Calculated properties

With r²SCAN+rVV10, we obtain for bilayer Nb2AgS4 a normal stiffness Kn of 77.4 GPa/nm, a shear stiffness per unit area of 10.5 GPa/nm and an interlayer gap between outermost atomic planes of 3.03 Å.